Calculated properties

Task: estimate the r2SCAN with HSE06 band edges result for O-site N in Tm<sub>4</sub>O<sub>4</sub>(BO<sub>3</sub>)Cl in #14 (site 4e at 0.27 0.11 0.96) (remark: 4f levels left out).
Answer: transition level ε(2+/1+) measured from the VBM 1.19 eV, transition level ε(2+/1+) measured down from the CBM 5.34 eV, transition level ε(1+/0) measured from the VBM 1.28 eV and transition level ε(1+/0) measured down from the CBM 5.25 eV